DFT results

When Bi4AuTe7 in P-3m1, trigonal is calculated with r²SCAN+rVV10, the bare Drude plasma energy is 1.62 eV, the lowest principal unscreened plasma frequency is 0.99 eV, the energy of the lowest-lying plasmon is 16.46 eV, the solar absorptivity of the opaque material is 38 %, the VLT (10 nm film) is 8 % and the width of the photon-energy range with hyperbolic dispersion is 0.00 eV.

We ran r²SCAN + spin-orbit coupling on Tl3TaSe3S in R3m, rhombohedral and found that its magnitude of the valence-band spin splitting is 21 meV, its valence-band spin-splitting strength αv is 0.44 eV Å, its conduction band spin-splitting energy is 25 meV and its spin-splitting strength α in the conduction band is 0.27 eV Å.

When Cr2UO6 in P-31m (temperature: 300, grain: 20) is calculated with r²SCAN (remark: without scattering by spins), the κL along the highest-κ direction at 300 K (r2SCAN, BTE) is 24.62 W/m-K, the isotopically pure average lattice thermal conductivity at 300 K (r2SCAN, BTE) is 23.57 W/m-K, the lattice thermal conductivity κa at 300 K from r2SCAN BTE calculations is 22.93 W/m-K, the b-axis lattice thermal conductivity at 300 K from the Boltzmann transport equation with r2SCAN is 22.93 W/m-K and the phonon thermal conductivity along the c axis at 300 K from r2SCAN Boltzmann transport calculations is 24.62 W/m-K.

We ran LDA on a 2D form of stibnite Sb2S3 (2 layers) and found that its energy of cleavage is 0.6 J m⁻².

We ran r²SCAN+rVV10 on Sr2Ca2SbAsO in I4mm, tetragonal (at 300 K) and found that its lattice thermal conductivity is 3.8 W/m-K, its isotopically pure lattice thermal conductivity is 3.9 W/m-K, its lattice thermal conductivity at a grain size of 100 nm is 2.6 W/m-K, its lattice heat diffusivity is 2.6 mm²/s, its heat capacity at constant volume (Cv) is 1.50 MJ/(m³ K) and its heat-capacity-weighted relative anharmonic linewidth (% of phonon frequency) is 1.7.

When hole carriers in Pt3Ga7 in Im-3m, cubic is calculated with r²SCAN + spin-orbit coupling (remark: The undoped crystal's own electrons and holes change the coefficient by 10 μV/K or more up to 10²¹ per cm³ at 300 K, up to 10²¹ at 600 K and up to 10²¹ at 900 K, and the second set's often at heavier doping and lower temperature too. Those values, of which some even have their sign reversed, hang on the overlap, and on giving electrons and holes the same relaxation time. HSE06 gives these bands no gap), the Seebeck coefficient (1e+18 cm⁻³ doping, 600 K) is -1 uV/K, the Seebeck coefficient (1e+19 cm⁻³ doping, 600 K) is -1 uV/K, the Seebeck coefficient (1e+20 cm⁻³ doping, 600 K) is -1 uV/K and the Seebeck coefficient (1e+21 cm⁻³ doping, 600 K) is -4 uV/K.

When the (11-20) surface of Ru3RhPt2 in P3m1 (6.8 Å film) is calculated with r²SCAN, the average nearest-neighbor distance ⟨dNN⟩ is 2.562 angstrom, the film thickness t from the outermost nuclear positions is 5.291 angstrom and the minimum interatomic distance is 2.478 angstrom.

We ran r²SCAN on La6RuRh2Ir in R3 and found that its elastic stiffness constant C11 is 73.2 GPa, its elastic stiffness constant C12 is 42.7 GPa, its elastic stiffness constant C13 is 42.9 GPa, its elastic stiffness constant C33 is 76.7 GPa, its elastic stiffness constant C44 is 21.1 GPa and its elastic stiffness constant C14 is -0.5 GPa.